rhombohedral In6Bi in R-3 was studied in DFT-r2SCAN, where its density of states at the Fermi level with spin-orbit coupling equals 0.49 per eV per atom.
Within DFT-r2SCAN, tetragonal Zr4Ta3 in I4/mmm is found to have a density of states at the Fermi level with spin-orbit coupling of 1.42 per eV per atom and a cohesive energy Ec including the spin-orbit interaction of 6.28 eV/atom.
Within DFT-r2SCAN, Cu3Au4 in I4/mmm is found to have a density of states at the Fermi level with spin-orbit coupling of 0.29 per eV per atom.
Within DFT-r2SCAN, hexagonal ordered Hf0.5Zr0.5Sb0.5P0.5 in P6_3mc is found to have a density of states at the Fermi level with spin-orbit coupling of 0.22 per eV per atom.
Within DFT-r2SCAN, rhombohedral Nb3V3Ir2 in R32 is found to have a density of states at the Fermi level with spin-orbit coupling of 0.53 per eV per atom and a cohesive energy Ec including the spin-orbit interaction of 6.20 eV/atom.
Within DFT-r2SCAN, LaHfP2 in R-3m is found to have a density of states at the Fermi level with spin-orbit coupling of 0.37 per eV per atom and a cohesive energy Ec including the spin-orbit interaction of 5.76 eV/atom.
Within DFT-r2SCAN, trigonal NaNpMoO6 in P-31c is found to have a density of states at the Fermi level with spin-orbit coupling of 0.08 per eV per atom.
Within DFT-r2SCAN, monoclinic ZrPt2Cu2 in C2/m is found to have a density of states at the Fermi level with spin-orbit coupling of 0.47 per eV per atom and a cohesive energy Ec including the spin-orbit interaction of 5.33 eV/atom.
Within DFT-r2SCAN, tetragonal CrMnIr2 in P4/mmm is found to have a density of states at the Fermi level with spin-orbit coupling of 0.76 per eV per atom and a cohesive energy Ec including the spin-orbit interaction of 5.25 eV/atom.
Sc8Si3Te4S in R-3m was studied in DFT-r2SCAN, where its density of states at the Fermi level with spin-orbit coupling equals 0.33 per eV per atom.
hexagonal MgWB4 in P6/mmm was studied in DFT-r2SCAN, where its density of states at the Fermi level with spin-orbit coupling equals 0.13 per eV per atom and its cohesive energy Ec including the spin-orbit interaction equals 5.93 eV/atom.
orthorhombic Sc2Ir3Ga9 in Cmcm was studied in DFT-r2SCAN, where its density of states at the Fermi level with spin-orbit coupling equals 0.26 per eV per atom.
Within DFT-r2SCAN, LaPt2Sn in P63/mmc is found to have a density of states at the Fermi level with spin-orbit coupling of 0.51 per eV per atom.
triclinic Ni2RhTe4 in P-1 was studied in DFT-r2SCAN, where its density of states at the Fermi level with spin-orbit coupling equals 0.45 per eV per atom.
Within DFT-r2SCAN, monoclinic La4IrPd2 in C2/m is found to have a density of states at the Fermi level with spin-orbit coupling of 0.76 per eV per atom.
Within DFT-r2SCAN, Sc3IrZn in Cmcm is found to have a density of states at the Fermi level with spin-orbit coupling of 0.45 per eV per atom and a cohesive energy Ec including the spin-orbit interaction of 4.59 eV/atom.
Within r2SCAN+rVV10, monoclinic Tl3AgU2Te6 in C2/m is found to have a density of states at the Fermi level with spin-orbit coupling of 0.20 per eV per atom.
CoNiSn4 in P4/mmm was studied in DFT-r2SCAN, where its density of states at the Fermi level with spin-orbit coupling equals 0.28 per eV per atom.
Hf3Ir3GaGe2 in P-62m was studied in DFT-r2SCAN, where its density of states at the Fermi level with spin-orbit coupling equals 0.33 per eV per atom.
monoclinic VPd5Pt4 in C2/m was studied in DFT-r2SCAN, where its density of states at the Fermi level with spin-orbit coupling equals 0.90 per eV per atom.
triclinic Ni3Pd2Pt6 in P-1 was studied in DFT-r2SCAN, where its density of states at the Fermi level with spin-orbit coupling equals 0.96 per eV per atom.
cubic Cu7Sn in Fm-3m was studied in DFT-r2SCAN, where its density of states at the Fermi level with spin-orbit coupling equals 0.24 per eV per atom.
CuAgSb in I4/mmm was studied in DFT-r2SCAN, where its density of states at the Fermi level with spin-orbit coupling equals 0.37 per eV per atom.
Within r2SCAN+rVV10, La6Sn2NF in Fm-3m is found to have a density of states at the Fermi level with spin-orbit coupling of 0.92 per eV per atom.
Within DFT-r2SCAN, orthorhombic Ta5Ru6Rh in Immm is found to have a density of states at the Fermi level with spin-orbit coupling of 0.51 per eV per atom and a cohesive energy Ec including the spin-orbit interaction of 7.04 eV/atom.
Within DFT-r2SCAN, tetragonal Sr2AuSn in P4/mmm is found to have a density of states at the Fermi level with spin-orbit coupling of 0.46 per eV per atom.
Within DFT-r2SCAN, L12 lanthanum tristannide in Pm-3m is found to have a density of states at the Fermi level with spin-orbit coupling of 0.71 per eV per atom.
cubic ZrPtCu4 in F-43m was studied in DFT-r2SCAN, where its density of states at the Fermi level with spin-orbit coupling equals 0.21 per eV per atom and its cohesive energy Ec including the spin-orbit interaction equals 4.81 eV/atom.
Within DFT-r2SCAN, hexagonal Ta4AuAlC2 in P-6m2 is found to have a density of states at the Fermi level with spin-orbit coupling of 0.35 per eV per atom.
Within DFT-r2SCAN, monoclinic Ag2Au8Ga in C2/m is found to have a density of states at the Fermi level with spin-orbit coupling of 0.28 per eV per atom.
Within r2SCAN+rVV10, monoclinic Sr2PdBi2 in C2/m is found to have a density of states at the Fermi level with spin-orbit coupling of 0.57 per eV per atom.
tetragonal Rh6IrPt in P4/mmm was studied in DFT-r2SCAN, where its density of states at the Fermi level with spin-orbit coupling equals 1.16 per eV per atom and its cohesive energy Ec including the spin-orbit interaction equals 5.42 eV/atom.